At the r2SCAN+U+rVV10 level, Rb2MnCl4 in I4/mmm shows a highest phonon frequency of 297 cm-1, a highest longitudinal phonon frequency at gamma of 294 cm-1, a mean phonon frequency of 122 cm-1, a Debye temperature of the mean phonon frequency of 234 K, a widest phonon gap of 0 cm-1 and a zero point energy of 22.7 meV/atom.

At the r2SCAN level, In2 O7 Pt2 in Fd-3m shows a highest phonon frequency of 759 cm-1, a mean phonon frequency of 388 cm-1, a Debye temperature of the mean phonon frequency of 744 K, a widest phonon gap of 76 cm-1, a zero point energy of 72.2 meV/atom and an isochoric specific heat at 298 K of 0.275 J/(g K).

According to r2SCAN, Be1 S2 Zn1 in R3m has a highest phonon frequency of 633 cm-1, a highest longitudinal phonon frequency at gamma of 633 cm-1, a mean phonon frequency of 296 cm-1, a Debye temperature of the mean phonon frequency of 568 K, a widest phonon gap of 12 cm-1 and a zero point energy of 55.0 meV/atom.

At the r2SCAN level, Bi1 O7 Y3 in Cmcm shows a highest phonon frequency of 720 cm-1, a mean phonon frequency of 318 cm-1, a Debye temperature of the mean phonon frequency of 609 K, a widest phonon gap of 0 cm-1, a zero point energy of 59.1 meV/atom and an isochoric specific heat at 298 K of 0.375 J/(g K).